Simulation summary

LiAuI4 [P21/c]
functional: r2SCAN+rVV10
field gradient Vzz (Li): -0.036 ×10²¹ V/m²
field gradient's asymmetry (Li): 0.94
quadrupole coupling size (Li): 0.035 MHz

BaCo2Si2O7 [C2/c]
functional: r2SCAN+U
field gradient Vzz (Ba): -10.9 ×10²¹ V/m²
field gradient's asymmetry (Ba): 0.85
quadrupole coupling size (Ba): 62.3 MHz
highest NQR line (Ba): 34.7 MHz